With r2SCAN, we obtain for AlGa6Ag2 [R3] a lightness (L*) of 93, a CIE a* of 0.00, a b* coordinate in CIELAB colour space of 0.00 and a C*ab of 0.00.

With r2SCAN, we obtain for Ga3Cu4La2Si [P-4m2] a hyperbolic spectral bandwidth Δ(ħω) of 0.00 eV and an avg. Im ε_inter for λ from 800 to 2500 nm of 32.